Computed values

FrRbSe<sub>2</sub> in P-62m | r2SCAN+rVV10 | unit-cell volume (Z = 3) 510.7 Å³ | volume per atom 42.56 Å³
CaCl<sub>2</sub> in Fm-3m | SevenNet-0 (machine-learned potential) | volume of the unit cell 308.0 Å³ | number of formula units Z 4
Mg<sub>3</sub>Sc<sub>2</sub>Al<sub>8</sub>Te<sub>8</sub>S<sub>10</sub> in P2/m | HSE06+D3 | unit cell volume 1511 Å³ | number of atoms in the cell 62 | volume per atom 24.37 Å³
Tb<sub>6</sub>OsPt in I222 | r2SCAN meta-GGA | cell volume 843.8 Å³ | number of atoms in the cell 32
CaHgZn<sub>2</sub>Te<sub>4</sub> in I-4 | HSE06 hybrid DFT | conventional cell volume (16 atoms) 544.8 Å³
K<sub>4</sub>NiPdTe<sub>4</sub> in C2/m | DFT (PBEsol) | cell volume (Z = 2) 621.9 Å³
MgZn<sub>4</sub>S<sub>4</sub>Se in R3m | r2SCAN meta-GGA | unit cell volume (hexagonal axes) 624.0 Å³ | number of atoms in the cell 30
LiCaGaAs<sub>2</sub> in P3m1 | r2SCAN meta-GGA | volume of the unit cell 106.7 Å³ | number of formula units Z 1
La2VMoN4 in P-6m2 | DFT (PBE) | cell volume 100.3 Å³ | number of atoms in the cell 8
černýite (Cu<sub>2</sub>CdSnS<sub>4</sub>) | r2SCAN meta-GGA | unit cell volume (Z = 2) 339.4 Å³
ZnInON in Pca2<sub>1</sub> | r2SCAN meta-GGA | volume of the conventional unit cell (16 atoms) 218.9 Å³
Cu2Ni3Ge2 in R-3m | MACE-MPA-0 (machine-learned potential) | cell volume V (hexagonal axes) 264.7 Å³ | number of formula units Z 3
Ag<sub>4</sub>SiGeS<sub>6</sub> in Cm | PET-OMat-S+D3(BJ) (machine-learned potential) | unit-cell volume 509.1 Å³ | number of formula units Z 2
3R-TaSe<sub>2</sub> | r2SCAN+rVV10 | cell volume V (hexagonal axes) 199.9 Å³ | number of formula units Z 3
2H-WS2 in P63/mmc | r2SCAN+rVV10 | volume of the unit cell 108.4 Å³ | number of atoms in the cell 6
NpRh<sub>2</sub>Ge<sub>2</sub> in I4/mmm | MACE-MPA-0 (machine-learned potential) | conventional cell volume (Z = 2) 178.5 Å³ | volume per atom 17.85 Å³
trigonal kalsilite (KAlSiO<sub>4</sub>) | r2SCAN meta-GGA | conventional cell volume 201.6 Å³ | number of atoms in the cell 14
YAlSi2O7 in C2/m | MACE-MPA-0 (machine-learned potential) | unit cell volume (44 atoms) 499.0 Å³ | volume per atom 11.34 Å³
MnRh<sub>2</sub>Pb<sub>4</sub> in P4/mmm | r2SCAN meta-GGA (remark: not the ground state) | unit-cell volume 153.0 Å³ | number of atoms in the cell 7
LaTaO4 in C2/c | HSE06 hybrid DFT | volume of the conventional unit cell 330.0 Å³ | number of formula units Z 4 | volume per atom 13.75 Å³
cubic PbHfO<sub>3</sub> in Pm-3m | DFT-LDA | unit cell volume 68.06 Å³ | number of atoms in the cell 5
Pd3Ni3Cd2N2 in P4mm | DFT (PBEsol) | unit cell volume (Z = 1) 127.7 Å³
CaAl2Se4 in I422 | DFT-LDA | unit cell volume (14 atoms) 328.8 Å³
orthorhombic perovskite LaInO<sub>3</sub> | DFT (PBEsol) | unit cell volume 278.4 Å³ | number of atoms in the cell 20
Sr3Nb2O7 in Cmcm | r2SCAN meta-GGA | conventional cell volume (48 atoms) 671.0 Å³
Ba<sub>2</sub>SnTe<sub>3</sub> in P2<sub>1</sub>/c | HSE06 hybrid DFT | unit cell volume (24 atoms) 1004 Å³
SrPbSO<sub>6</sub> in P312 | r2SCAN+rVV10 | unit cell volume (Z = 1) 119.7 Å³ | volume per atom 13.30 Å³
In4AlN5 in I-4m2 | r2SCAN meta-GGA | volume of the unit cell 288.4 Å³ | number of atoms in the cell 20
Sr<sub>2</sub>PtCu<sub>2</sub> in Immm | r2SCAN meta-GGA | unit-cell volume 224.2 Å³ | number of atoms in the cell 10 | volume per atom 22.42 Å³
KRuO<sub>3</sub> in R-3m | PET-OMat-S (machine-learned potential) | cell volume (hexagonal axes, Z = 6) 445.6 Å³
YSc<sub>3</sub>S<sub>4</sub> in Pm-3m | r2SCAN meta-GGA | conventional cell volume (Z = 1) 149.8 Å³ | volume per atom 18.73 Å³
InHCl in I4/mmm | DFT (PBEsol) (remark: doubtful: two programs disagree under PBEsol) | unit cell volume (12 atoms) 301.6 Å³